Simulation summary

Within r2SCAN, Sc2GeO5 (Amm2) is found to have a heat of formation of -3.00 eV atom⁻¹.
Within r2SCAN+U+rVV10, CoSnWO6 (P2/c) is found to have a density of 7.53 g/cm³ and an energy above the convex hull of competing phases of 13 meV atom⁻¹.
Ni₂CoNb (P4/mmm, No. 123) was studied in r2SCAN, where its cell volume per atom equals 11.9 Å³ per atom.
Al₂GaCo₅B₂ (P4/mbm, No. 127) was studied in r2SCAN, where its heat of formation equals -0.35 eV atom⁻¹.